Calculated properties

Compound, Symmetry, System, Theory, Magnetic moment [μB/atom]
Cs4PtAu3, "P-3m1, trigonal", -, r2SCAN+rVV10, 0.00
LiBi2SbO6, R3, -, PBEsol, 0.00
ThTaO3(BO3), "Cmcm, orthorhombic", -, r2SCAN, 0.00
TlIrOCl4, "C2/m, monoclinic", -, vdW-DF3-opt2, 0.00
PdAs, "Pm-3m, cubic", -, r2SCAN, 0.00
Na2PtHgBi2, "I-42d, tetragonal", -, r2SCAN, 0.00
high-temperature tetragonal NbO(PO4), -, -, r2SCAN, 0.00
U2Si, "C2/m, monoclinic", -, PBE, 0.00
Cu2Th5P2O8, "I4/mmm, tetragonal", -, r2SCAN, 0.00
LiNi2Sn, "Fm-3m, cubic", using the MgNi2Sn cell parameters, r2SCAN, 0.09
Be2CrCl6, "C2/m, monoclinic", -, r2SCAN+rVV10, 0.00
Be2As2O7, "Cmmm, orthorhombic", -, r2SCAN+rVV10, 0.00
Li2BiSbO6, R3, -, r2SCAN, 0.00
NbV2Ru, "Fm-3m, cubic", -, r2SCAN, 0.00